Formula	Symmetry	Case	Theory	Remark	Result
monoclinic hafnia	P2$_{1}$/c, no. 14	(Ba$_{\mathrm{Hf}}$ + W$_{\mathrm{Hf}}$) complex	HSE06	the host may rearrange around Ba_Hf(0)	binding energy (positive if they attract) (between neutral defects) 4.54 eV
bixbyite indium(III) oxide	Ia$\bar{3}$, no. 206	(Ge$_{\mathrm{In}}$ + Zr$_{\mathrm{In}}$) complex	HSE06	-	binding energy (positive if they attract) (Ge_In(+1) + Zr_In(+1) → Ge_In–Zr_In(+2)) -0.29 eV